First-principles data

Formula; Symmetry; System; Theory; Remark; Result
Rb2CrO4; Pnma; electrons; HSE06 + spin-orbit coupling; The electrons are so heavy that they may hop rather than move in bands, which the calculation assumes; "S (600 K, doping 1e+18 cm⁻³) -801 uV/K; S (600 K, doping 1e+19 cm⁻³) -602 uV/K; S (600 K, doping 1e+20 cm⁻³) -404 uV/K; S (600 K, doping 1e+21 cm⁻³) -206 uV/K"
AuSn; I4/mmm; -; r2SCAN; -; density of states at the Fermi level with spin-orbit coupling 0.46 per eV per atom
SrZr4N6; Cmcm; -; r2SCAN; -; compression modulus 186 GPa
SrCoPdAs2; I-4m2; -; r2SCAN; metallic, and in good metals electrons carry most of the heat; "Pugh's ductility index (B/G) 2.02; longitudinal wave velocity 4.06 km s⁻¹; transverse wave speed cT 2.21 km s⁻¹; average speed of sound 2.47 km s⁻¹; Debye characteristic temperature 272 K; minimum lattice contribution to the thermal conductivity 0.65 W m⁻¹ K⁻¹"
Cs3Ta2Ni3S8; C2; -; r2SCAN+rVV10; -; "opposite-spin valence band edge below the VBM 0.43 eV; opposite-spin conduction band edge above the CBM 1.47 eV"
C2H6N8O5; P-1; -; r2SCAN+rVV10; -; "single-crystal elastic constant C11 26.6 GPa; single-crystal elastic constant C12 19.2 GPa; single-crystal elastic constant C13 14.0 GPa; single-crystal elastic constant C22 31.0 GPa; single-crystal elastic constant C23 10.8 GPa; single-crystal elastic constant C33 55.8 GPa"
Cu2MgSiSeS3; Pmn21; -; r2SCAN; -; volume per atom 19.4 Å3/atom
Rb3Rh2H9; P63/mmc; -; r2SCAN; -; "closest Rh–H contact distance 1.59 Å; closest Rb–H contact distance 2.97 Å"
Cs3Nb2Cl9; P63/mmc; -; r2SCAN+rVV10 shifted to the HSE06 gap; -; "long-wavelength limit of the optical refractive index n∞ 2.13; high-frequency dielectric constant ε∞ 4.53; refractive index at a wavelength of 589 nm 1.79; optical birefringence (λ → ∞) 0.646; 589 nm birefringence 0.324; photon energy hν at the 1 per micron onset of direct absorption 1.33 eV"
Li5In2VS8; P-42m; -; HSE06; -; "mass per unit volume 2.74 g cm⁻³; energy relative to competing phases 57 meV/atom"
UPd5Al2; I4/mmm; -; r2SCAN; -; enthalpy of formation -0.79 eV per atom
Sc2Zr3C4; C2/m; -; r2SCAN; -; "single-crystal elastic constant C44 107 GPa; single-crystal elastic constant C55 106 GPa; single-crystal elastic constant C66 134 GPa; single-crystal elastic constant C15 1.9 GPa; single-crystal elastic constant C25 6.5 GPa; single-crystal elastic constant C35 6.7 GPa"
TbBr; R-3m; -; r2SCAN+rVV10; -; "shear elastic modulus 16.9 GPa; Young's modulus 42.4 GPa; Poisson's ratio 0.26; mass per unit volume 6.56 g cm⁻³; bulk modulus 27.1 GPa; AU 2.0"
CdZnSe2; R3m; N replacing Se, site 3a at 0 0 0.62; r2SCAN+rVV10 with HSE06 band edges; -; "(0/1−) charge transition level above the VBM 0.09 eV; (0/1−) charge transition level below the CBM 1.64 eV"
fcc Zr; -; -; r2SCAN; -; zirconium 4d density of states at the Fermi energy per eV per zirconium atom 1.22
LaCu2Al9; I41/amd; -; r2SCAN; -; "lanthanum 5d density of states at the Fermi energy per eV per lanthanum atom 0.79; lanthanum 4f density of states at the Fermi energy per eV per lanthanum atom 0.18; copper 3d density of states at the Fermi energy per eV per copper atom 0.11; aluminum 3p density of states at the Fermi energy per eV per aluminum atom 0.26"
CuMgRhO4; Imma; -; r2SCAN; -; "single-crystal elastic constant C11 256 GPa; single-crystal elastic constant C12 113 GPa; single-crystal elastic constant C13 148 GPa; single-crystal elastic constant C22 289 GPa; single-crystal elastic constant C23 151 GPa; single-crystal elastic constant C33 217 GPa"
Ni9Ir2Zn; P-3m1; -; r2SCAN; -; magnetic moment per atom 0.69 μ_B/atom
BiMnS2Br; C2/m; at 300 K; r2SCAN; -; "frequency at 50% cumulative lattice thermal conductivity for 100 nm grains 43 cm^-1; frequency at 90% cumulative lattice thermal conductivity for 100 nm grains 147 cm^-1"
YAgSb (210) surface; F-43m; -; r2SCAN+rVV10; -; specific surface energy 0.70 J/m²
KPbF3; Pm-3m; -; PBEsol; -; "hole effective mass mh* harmonically averaged over directions 0.318 mₑ; polycrystalline shear modulus in the Voigt-Reuss-Hill approximation 14.79 GPa; E_VRH 39.96 GPa; C11 99.81 GPa; C12 17.03 GPa"
CaF2; -; interstitial B diffusion, fluorite-type, charge state +3; HSE06; "1 of the search's elastic bands or relaxations gave no result, which could hide a lower path; this method missed its lab check"; activation energy for 3D migration 0.85 eV
BaGa(BO3)F2; P63/m; at 300 K; r2SCAN; -; "median phonon mean free path for heat conduction 16 nm; median heat-carrier speed 2.5 km s⁻¹; κ-weighted median phonon relaxation time 5.7 ps"
Cr2Mn21C6; P1; -; r2SCAN; -; "chromium 3d density of states at the Fermi energy per eV per chromium atom 0.26; manganese 3d density of states at the Fermi energy per eV per manganese atom 0.52; carbon 2p density of states at the Fermi energy per eV per carbon atom 0.087"
BiClTe/WSeTe vdW heterojunction; -; -; r2SCAN+rVV10 with HSE06 band edges; this method failed a lab check: barrier for holes; band offset VBM(WSeTe) − VBM(BiClTe) 1.259 eV
PtGe2Te2S2; C2/m; at 600 K; r2SCAN+rVV10; -; "median phonon mean free path for heat conduction 38 nm; median heat-carrier speed 2.0 km s⁻¹; κ-weighted median phonon relaxation time 18 ps"
wollastonite (CaSiO3); P-1; -; r2SCANh; -; calculated E_gap 6.45 eV
SbAlF6; R-3; -; PET-OMat-S (machine-learned potential); -; lowest zone-centre optic mode frequency (negative when imaginary) 82.87 cm^-1
MnGeOSe; P21/c; -; r2SCAN; -; enthalpy of formation -0.98 eV per atom
Zn3Ge; Pm-3m; -; vdW-DF3-opt2; without LO-TO splitting; top zone-centre optical mode 158 cm^-1
CsOH·3H2O; P21/c; K on Cs's site; HSE06; -; "(1+/0) charge transition level above the VBM 0.69 eV; (1+/0) charge transition level below the CBM 5.82 eV"
amorphous silicon yttrium boron oxide (Y/(Si+Y+B) = 0.31, B/(Si+Y+B) = 0.13); -; -; r2SCAN+rVV10; "a learned potential made the glass; this method failed its lab check; its conductivities tend to be low"; "thermal conductivity at 300 K from Allen-Feldman theory 0.742 W m⁻¹ K⁻¹; coefficient of thermal diffusivity at 300 K 0.374 mm²/s"